First-principles data

Task: estimate the PET-MAD-S 1.6+D3(BJ) (machine-learned potential) result for Al<sub>2</sub>Au<sub>2</sub>SSe<sub>3</sub> (Pm, No. 6).
Answer: cell volume (8 atoms) 195.7 Å³ and volume per atom 24.46 Å³

Task: estimate the r2SCAN+D3(BJ) result for STaTe<sub>3</sub>Zr (P3m1, No. 156).
Answer: conventional cell volume 161.5 Å³ and number of formula units Z 1